Simulation summary

## Zn6HgCdTe7Se (#8)
DFT (PBEsol) results
unit cell volume: 920.1 Å³
number of formula units Z: 2

## AlBN2 (#156)
SCAN results
unit-cell volume (4 atoms): 32.81 Å³
volume per atom: 8.203 Å³

## PtRbCsCl4Br2 (#119)
DFT (PBEsol) results
unit cell volume (Z = 2): 533.4 Å³

## orthoferrite SmFeO3 (Pnma)
vdW-DF2 results
cell volume: 250.8 Å³
number of formula units Z: 4